Crystal, Symmetry, Case, Theory, Remark, Result
Ca3 Mg4 Zn4, Immm, -, r²SCAN, -, EFG V_zz (Mg) -0.74 ×10²¹ V/m²; Mg quadrupolar asymmetry parameter η_Q 0.00; magnitude of C_Q(Mg) 3.57 MHz; maximum magnesium nuclear quadrupole resonance (NQR) frequency 1.07 MHz
P6/mmm ScB2(0001) on Pnma LaCrO3(110), -, -, r2SCAN+rVV10 with HSE06 band edges, this method failed a lab check: a barrier's change between two metals on one substrate, n-type SBH 1.86 eV; p-type SBH 2.54 eV
Ga4 Se3 Te1, P6₃mc, calculated at 300 K, r2SCAN+rVV10, -, lattice thermal conductivity κ_L 12 W/(m K); lattice thermal conductivity without isotope scattering 13 W/(m K); lattice thermal conductivity at a grain size of 100 nm 6.1 W/(m K); phonon thermal diffusivity D_ph 8.1 mm²/s; isochoric heat capacity per unit volume 1.51 MJ/(m³ K); heat-capacity-weighted anharmonic phonon linewidth as a percentage of frequency 0.77
Ir5 P1 Ti1, P4/mmm, -, mBEEF, -, enthalpy of formation -0.6 eV/atom
Al5 Ru1 Sc1, P4/mmm, -, PBEsol+DMFT, -, maximum long-time d-shell magnetic moment in the paramagnetic phase 0.055 μ_B; largest equal-time local magnetic moment of any d shell 1.349 μ_B; quasiparticle mass renormalization 1.034
RbPaS3, Pm-3m, W on Pa's site, HSE06, -, charge-state transition level (+/0) referenced to the VBM 0.74 eV; charge-state transition level (+/0) under the CBM 1.38 eV; charge-state transition level (0/-) referenced to the VBM 0.81 eV; charge-state transition level (0/-) under the CBM 1.32 eV; charge-state transition level (-/2-) referenced to the VBM 1.02 eV; charge-state transition level (-/2-) under the CBM 1.10 eV
Sn2Si3Ge3, Cm, -, GFN1-xTB (tight binding), -, compression modulus 75 GPa
Ca6SnO8, Fm-3m, interstitial O, r2SCAN with HSE06 band edges, -, "ZPL for capture of a valence-band hole (initial charge state -1) 3.25 eV; d_FC (hole capture, initial charge state -1) 2.24 eV; avg. phonon energy (h⁺ capture at q = -1) 35 meV; lower bound on the Huang–Rhys factor S for hole capture in charge state -1 64.8; classical barrier height E_b for nonradiative h⁺ capture at q = -1 0.11 eV; free-to-bound emission peak (radiative hole capture, initial q = -1) 1.01 eV"